At the DFT-r2SCAN level, YRu2IrC (space group P4/mmm) shows a principal EFG component Vzz at the Y site of 1.06 ×10²¹ V/m², an asymmetry parameter of the electric field gradient at Y of 0.00 and a max. NQR freq. (Ru) of 11.2 MHz.
At the DFT-r2SCAN level, ZnAu2AgMg2Sc2 (space group P-4m2, No. 115) shows a principal EFG component Vzz at the Sc site of 0.38 ×10²¹ V/m², an asymmetry parameter of the electric field gradient at Sc of 0.85, a size of the Sc NMR quadrupolar coupling CQ of 2.03 MHz, a max. NQR freq. (Sc) of 0.401 MHz, a principal EFG component Vzz at the Mg site of 0.15 ×10²¹ V/m² and an asymmetry parameter of the electric field gradient at Mg of 0.75.
According to r2SCAN+U, CoCuO3 (space group R-3, No. 148) has a principal EFG component Vzz at the Cu site of 0.27 ×10²¹ V/m², an asymmetry parameter of the electric field gradient at Cu of 0.00, a size of the Cu NMR quadrupolar coupling CQ of 1.43 MHz, a max. NQR freq. (Cu) of 0.713 MHz, a principal EFG component Vzz at the Co site of -1.50 ×10²¹ V/m² and an asymmetry parameter of the electric field gradient at Co of 0.00.
At the r2SCAN+rVV10 level, Fr2Cr3Se6 (space group C2/m) shows a principal EFG component Vzz at the Fr site of -35.6 ×10²¹ V/m² and an asymmetry parameter of the electric field gradient at Fr of 0.00.
According to DFT-r2SCAN, AuRuNb6 (space group Pm-3, No. 200) has a principal EFG component Vzz at the Nb site of 10.2 ×10²¹ V/m², an asymmetry parameter of the electric field gradient at Nb of 0.63, a size of the Nb NMR quadrupolar coupling CQ of 78.7 MHz, a max. NQR freq. (Nb) of 12.7 MHz, a principal EFG component Vzz at the Ru site of 0.00 ×10²¹ V/m² and a principal EFG component Vzz at the Au site of 0.00 ×10²¹ V/m².
At the r2SCAN+rVV10 level, NaCmCl4 (space group P-1, No. 2) shows a principal EFG component Vzz at the Na site of -0.23 ×10²¹ V/m², an asymmetry parameter of the electric field gradient at Na of 0.60, a size of the Na NMR quadrupolar coupling CQ of 0.571 MHz and a max. NQR freq. (Na) of 0.302 MHz.
According to DFT-r2SCAN, Ta4GeC2N (space group P-6m2) has a principal EFG component Vzz at the Ge site of -12.4 ×10²¹ V/m², an asymmetry parameter of the electric field gradient at Ge of 0.00, a size of the Ge NMR quadrupolar coupling CQ of 58.6 MHz, a max. NQR freq. (Ge) of 9.77 MHz, a principal EFG component Vzz at the C site of 0.30 ×10²¹ V/m² and an asymmetry parameter of the electric field gradient at C of 0.00.
At the DFT-r2SCAN level, La4GeSi3 (space group Pmm2, No. 25) shows a principal EFG component Vzz at the Ge site of -8.96 ×10²¹ V/m², an asymmetry parameter of the electric field gradient at Ge of 0.58, a size of the Ge NMR quadrupolar coupling CQ of 42.5 MHz and a max. NQR freq. (Ge) of 6.88 MHz.
According to DFT-r2SCAN, RhZnF6 (space group P-31c, No. 163) has a principal EFG component Vzz at the Zn site of -1.37 ×10²¹ V/m², an asymmetry parameter of the electric field gradient at Zn of 0.00, a size of the Zn NMR quadrupolar coupling CQ of 4.04 MHz, a max. NQR freq. (Zn) of 1.21 MHz, a principal EFG component Vzz at the Rh site of 24.0 ×10²¹ V/m² and an asymmetry parameter of the electric field gradient at Rh of 0.00.
At the DFT-r2SCAN level, TaHfCa2P4 (space group P2/m, No. 10) shows a principal EFG component Vzz at the Hf site of -8.32 ×10²¹ V/m², an asymmetry parameter of the electric field gradient at Hf of 0.56, a size of the Hf NMR quadrupolar coupling CQ of 678 MHz, a max. NQR freq. (Hf) of 140 MHz, a principal EFG component Vzz at the Ta site of -9.63 ×10²¹ V/m² and an asymmetry parameter of the electric field gradient at Ta of 0.71.
At the r2SCAN+U level, Bi2CeO4Te (space group P4/mmm, No. 123) shows a principal EFG component Vzz at the Bi site of -11.4 ×10²¹ V/m², an asymmetry parameter of the electric field gradient at Bi of 0.00, a size of the Bi NMR quadrupolar coupling CQ of 116 MHz, a max. NQR freq. (Bi) of 19.3 MHz, a principal EFG component Vzz at the O site of 4.03 ×10²¹ V/m² and an asymmetry parameter of the electric field gradient at O of 0.99.
According to DFT-r2SCAN, Ca2Pt3GeSi4 (space group P-4m2) has a principal EFG component Vzz at the Ca site of 1.29 ×10²¹ V/m², an asymmetry parameter of the electric field gradient at Ca of 0.70, a size of the Ca NMR quadrupolar coupling CQ of 1.27 MHz, a max. NQR freq. (Ca) of 0.259 MHz, a principal EFG component Vzz at the Ge site of -14.0 ×10²¹ V/m² and an asymmetry parameter of the electric field gradient at Ge of 0.00.
At the r2SCAN+U level, Tb2Cu(SO4)2(TeO3)2 (space group P-1) shows a principal EFG component Vzz at the S site of -1.83 ×10²¹ V/m², an asymmetry parameter of the electric field gradient at S of 0.95, a size of the S NMR quadrupolar coupling CQ of 3.06 MHz and a max. NQR freq. (S) of 1.75 MHz.
According to r2SCAN+rVV10, CdCuAgSiTe4 (space group I-4, No. 82) has a principal EFG component Vzz at the Ag site of 0.13 ×10²¹ V/m², an asymmetry parameter of the electric field gradient at Ag of 0.00, a principal EFG component Vzz at the Cu site of -1.10 ×10²¹ V/m², an asymmetry parameter of the electric field gradient at Cu of 0.00, a size of the Cu NMR quadrupolar coupling CQ of 5.86 MHz and a max. NQR freq. (Cu) of 2.93 MHz.
At the DFT-r2SCAN level, InCuTi2 (space group P4/mmm, No. 123) shows a principal EFG component Vzz at the Ti site of 1.39 ×10²¹ V/m², an asymmetry parameter of the electric field gradient at Ti of 0.00, a size of the Ti NMR quadrupolar coupling CQ of 8.29 MHz, a max. NQR freq. (Ti) of 1.78 MHz, a principal EFG component Vzz at the Cu site of -4.31 ×10²¹ V/m² and an asymmetry parameter of the electric field gradient at Cu of 0.00.
At the r2SCAN+rVV10 level, LaHICl (space group P6_3mc, No. 186) shows a principal EFG component Vzz at the La site of 9.48 ×10²¹ V/m², an asymmetry parameter of the electric field gradient at La of 0.00, a size of the La NMR quadrupolar coupling CQ of 47.2 MHz, a max. NQR freq. (La) of 10.1 MHz, a principal EFG component Vzz at the H site of -0.37 ×10²¹ V/m² and an asymmetry parameter of the electric field gradient at H of 0.00.
At the DFT-r2SCAN level, PbHgYb (space group P6_3/mmc, No. 194) shows a principal EFG component Vzz at the Pb site of -2.80 ×10²¹ V/m² and an asymmetry parameter of the electric field gradient at Pb of 0.00.
According to DFT-r2SCAN, In4Ag2Sc (space group P4/mmm, No. 123) has a principal EFG component Vzz at the In site of 9.98 ×10²¹ V/m², an asymmetry parameter of the electric field gradient at In of 0.44, a size of the In NMR quadrupolar coupling CQ of 186 MHz and a max. NQR freq. (In) of 30.6 MHz.
According to DFT-r2SCAN, IrCrSrP2 (space group I-4m2, No. 119) has a principal EFG component Vzz at the Sr site of -3.23 ×10²¹ V/m², an asymmetry parameter of the electric field gradient at Sr of 0.00, a size of the Sr NMR quadrupolar coupling CQ of 23.8 MHz, a max. NQR freq. (Sr) of 3.97 MHz, a principal EFG component Vzz at the Cr site of 2.12 ×10²¹ V/m² and an asymmetry parameter of the electric field gradient at Cr of 0.00.
According to DFT-r2SCAN, BaTiTeO6 (space group P312) has a principal EFG component Vzz at the Ba site of -9.77 ×10²¹ V/m², an asymmetry parameter of the electric field gradient at Ba of 0.00, a size of the Ba NMR quadrupolar coupling CQ of 55.7 MHz, a max. NQR freq. (Ba) of 27.9 MHz, a principal EFG component Vzz at the Ti site of 1.14 ×10²¹ V/m² and an asymmetry parameter of the electric field gradient at Ti of 0.00.
At the DFT-r2SCAN level, Fe2TbSi2 (space group I4/mmm, No. 139) shows a principal EFG component Vzz at the Fe site of -1.06 ×10²¹ V/m², an asymmetry parameter of the electric field gradient at Fe of 0.00, a principal EFG component Vzz at the Si site of 1.56 ×10²¹ V/m² and an asymmetry parameter of the electric field gradient at Si of 0.00.
At the DFT-r2SCAN level, AgGaO5Se (space group C2/c, No. 15) shows a principal EFG component Vzz at the Se site of 2.64 ×10²¹ V/m² and an asymmetry parameter of the electric field gradient at Se of 0.06.
According to DFT-r2SCAN, Al2Cu2PdRhTi2 (space group P-4m2, No. 115) has a principal EFG component Vzz at the Pd site of -0.38 ×10²¹ V/m², an asymmetry parameter of the electric field gradient at Pd of 0.00, a size of the Pd NMR quadrupolar coupling CQ of 6.06 MHz, a max. NQR freq. (Pd) of 1.82 MHz, a principal EFG component Vzz at the Al site of -0.27 ×10²¹ V/m² and an asymmetry parameter of the electric field gradient at Al of 0.84.
According to DFT-r2SCAN, Ga2Au2AgBa (space group P-3m1, No. 164) has a principal EFG component Vzz at the Ga site of 4.44 ×10²¹ V/m², an asymmetry parameter of the electric field gradient at Ga of 0.00, a size of the Ga NMR quadrupolar coupling CQ of 18.4 MHz and a max. NQR freq. (Ga) of 9.18 MHz.